PtNa2C6N6 (space group P-31m, trigonal), (0001)-plane biaxial strain: +0.5% | HSE06+BSE | first bright exciton energy E_X 5.428 eV | n_BSE(589 nm) 1.698; vs experiment: unstrained PtNa2C6N6 (phase not stated): refractive index = 1.568 (single crystal, middle principal value)